Calculated properties

We ran r2SCAN+rVV10 on C10H6N6O3 (P-1) and found that its energy above hull (E_hull) is 475 meV atom⁻¹, its energy of cohesion is 5.08 eV atom⁻¹ and its density is 1.65 g/cm³.

When tetragonal NaPuWO8Se (I-4, tetragonal) is calculated with r2SCAN+U, the energy above hull (E_hull) is 55 meV atom⁻¹ and the density is 6.88 g/cm³.

When triclinic C10H20Cl2CuN4O10 (P-1, triclinic) is calculated with r2SCAN+rVV10, the energy above hull (E_hull) is 168 meV atom⁻¹, the energy of cohesion is 4.42 eV atom⁻¹ and the density is 1.90 g/cm³.

We ran r2SCAN+rVV10 on triclinic PtS2Cl6 (P-1, triclinic) and found that its energy above hull (E_hull) is 61 meV atom⁻¹, its energy of cohesion is 2.70 eV atom⁻¹, its density is 3.53 g/cm³ and its ΔH_f (incl. SOC) is -0.450 eV atom⁻¹.

When orthorhombic ScCdBaF7 (Cmcm, orthorhombic) is calculated with r2SCAN, the energy above hull (E_hull) is 3 meV atom⁻¹, the energy of cohesion is 5.07 eV atom⁻¹ and the density is 5.17 g/cm³.

We ran r2SCAN+rVV10 on tetragonal TlRbH2Cl4 (I422, tetragonal) and found that its energy above hull (E_hull) is 1 meV atom⁻¹, its energy of cohesion is 2.85 eV atom⁻¹, its density is 3.68 g/cm³ and its ΔH_f (incl. SOC) is -1.193 eV atom⁻¹.

When orthorhombic Ag3Er2CsTe5 (Cmcm, orthorhombic) is calculated with r2SCAN+rVV10 (remark: 4f levels left out), the energy above hull (E_hull) is 0.0 meV atom⁻¹, the density is 7.06 g/cm³ and the ΔH_f (incl. SOC) is -1.013 eV atom⁻¹.

We ran r2SCAN on trigonal AgRbSO4 (P31c, trigonal) and found that its energy above hull (E_hull) is 16 meV atom⁻¹, its energy of cohesion is 4.06 eV atom⁻¹ and its density is 3.98 g/cm³.

We ran r2SCAN+rVV10 on monoclinic SnBaBr6 (C2/m, monoclinic) and found that its energy above hull (E_hull) is 60 meV atom⁻¹, its energy of cohesion is 3.19 eV atom⁻¹, its density is 4.65 g/cm³ and its ΔH_f (incl. SOC) is -1.360 eV atom⁻¹.

When monoclinic C4H6AgF6N2Sb (P2_1/c, monoclinic) is calculated with r2SCAN+rVV10, the energy above hull (E_hull) is 222 meV atom⁻¹, the energy of cohesion is 4.23 eV atom⁻¹, the density is 2.94 g/cm³ and the ΔH_f (incl. SOC) is -0.944 eV atom⁻¹.

We ran r2SCAN+rVV10 on monoclinic PuLiBr3 (P2_1/m, monoclinic) and found that its energy above hull (E_hull) is 50 meV atom⁻¹, its energy of cohesion is 3.69 eV atom⁻¹, its density is 5.60 g/cm³ and its ΔH_f (incl. SOC) is -1.694 eV atom⁻¹.

When trigonal NbMn2Sr3O9 (P-3m1, trigonal) is calculated with r2SCAN+U, the energy above hull (E_hull) is 0.0 meV atom⁻¹ and the density is 5.64 g/cm³.